1. P-3m1 Ta2C(0001) on P63/mmc Sr(10-10): r2SCAN+rVV10 work of separation 1.96 J m⁻², shortest interfacial contact distance 3.03 angstrom, contact potential difference 2.39 eV
2. Hg3MgSe4 in No. 160: r2SCAN meta-GGA wavenumber of the lowest-lying optical phonon at the Brillouin zone centre (negative if imaginary) 18.42 cm⁻¹
3. BaCaAu4In2 in R-3m: r2SCAN meta-GGA ρλ along the worst axis 34.6 ×10⁻¹⁶ Ω m²
4. Y4CuAl12 in No. 229: r2SCAN meta-GGA imaginary dielectric function ε2 (interband only) at 3 eV 18, imaginary dielectric function ε2 (interband only) at 5 eV 7.7
5. fluorite-type CoF2: HSE06 hybrid DFT theoretical Eg 5.7 eV
6. K3Au5Pb in Imma: r2SCAN meta-GGA Au 5d contribution to N(EF) in states per eV per Au atom 0.043, Pb 6s contribution to N(EF) in states per eV per Pb atom 0.077, Pb 6p contribution to N(EF) in states per eV per Pb atom 0.45
7. Na4Mg2CrSiO8 in No. 1: r2SCAN+U (remark: the magnetic order is undecided) total magnetic moment per atom 0.1 μB per atom
8. CaNi2GeSi in No. 129: DFT (PBEsol) DOS within ~0.4 eV of EF 0.567 states/eV per atom
9. C6H8CoO4 in No. 15: r2SCAN+rVV10 B0 36 GPa
10. (110)-oriented NiSiO3 surface in No. 15, O-terminated, with Ni and O beneath: r2SCAN+U occupied surface-state energy referenced to the valence band top 0.35 eV, offset of the empty surface band minimum below the bulk CBM 0.16 eV, tensile surface stress τ averaged over in-plane directions 1.4 N/m
11. V5Ge3 in No. 140: revPBE+D3 total magnetic moment per atom 0.0 μB per atom
12. CaZn7O8 in No. 156: r2SCAN meta-GGA largest phonon frequency in the Brillouin zone 591 cm⁻¹, highest LO phonon frequency at Γ 586 cm⁻¹, average phonon frequency ⟨ω⟩ 313 cm⁻¹, θD (from mean phonon frequency) 601 K, max. phononic bandgap width 70 cm⁻¹, zero-point vibrational energy (ZPVE) 58.3 meV per atom
13. Cr2IrPt in No. 25: r2SCAN meta-GGA free-carrier plasma frequency 3.72 eV, Fermi-surface rms average of vF 3.29 ×10⁵ m/s, ρ0λ product 13.0 ×10⁻¹⁶ Ω m², ħω_p,min 3.39 eV, Drude plasma energy (maximum over directions) 3.94 eV, ρ × λ (best axis) 11.6 ×10⁻¹⁶ Ω m²
14. C2/m TaAs2(20-1) on Fm-3m PrN(100): r2SCAN+rVV10 shortest interfacial contact distance 1.83 angstrom, interface dipole 2.25 eV
15. FeRh2Ir in Cmmm: r2SCAN meta-GGA Fe-site Vzz -0.71 ×10²¹ V/m², Rh-site Vzz 2.07 ×10²¹ V/m²
16. Bi4Ta2O11 in No. 2, H interstitial defect (H_i): r2SCAN with HSE06 band edges ZPL for capture of a valence-band hole (initial charge state -1) 2.82 eV, lattice reorganization energy λ (h⁺ capture, initial q = -1) 2.14 eV